Calculated properties

compound	space group	theory	real part ε1 of the complex permittivity for 633 nm light	dielectric loss factor ε″ at 633 nm wavelength
TiNb7	#139	r²SCAN	-3.3	15
Mg2IrGe2	#127	r²SCAN	11	14
CeFeGe3	#107	r²SCAN	8.2	21
Mg4Pt5Sb4	#160	r²SCAN	-1.1	11
La3Ag2Au9	#71	r²SCAN	-6.4	12
Pd12In3Ge	#123	r²SCAN	-11	32
Zr5Ru4Ag	#123	r²SCAN	1.8	21
La4AgGa	#124	r²SCAN	-13	21
Ta2Pd	P4/nmm	r²SCAN	3.5	26
Ca3PtGa3Sn2	P-62m	r²SCAN	-0.38	24
FeRh4Zn2In	#123	r²SCAN	1.7	25
Sc2Ni3Ru	#194	r²SCAN	-2.0	30
Cu2ZnGeTe3S	#8	r2SCAN+rVV10	8.8	4.9
NbIr8	#139	r²SCAN	-7.1	37
SrLa2MgCo	#123	r²SCAN	-4.2	15
Ni6ZnB2	#71	r²SCAN	-6.4	21
Ca3Pt2Si4	#12	r²SCAN	-2.0	13
FeIr3Al4	#139	r²SCAN	5.1	14
ordered RuI1.5Br1.5	#6	r2SCAN+rVV10	8.3	5.3
U2Co21B6	#225	r²SCAN	-2.7	28
La2AgAu3	#69	r²SCAN	-7.7	7.5
Zr2MnIr	#123	r²SCAN	-3.8	20
Ca2Ir3As4	#69	r²SCAN	15	16
Pd3RhTe8	#12	r2SCAN+rVV10	-14	26
ordered LaGa0.5Al1.5	#25	r²SCAN	4.6	16
BaCoAl4Si2	#123	r²SCAN	8.6	22
LaY2Zr	#160	r²SCAN	-6.5	23
Ca2CuZn4Ga3	#115	r²SCAN	-6.8	13
Sc3Au2Ga3	#189	r²SCAN	-6.2	16
CaHfNi2Al4	Amm2	r²SCAN	2.0	22
Pd5AuAs2	#71	r²SCAN	-8.1	16
Ta2NiSi	#38	r²SCAN	4.0	20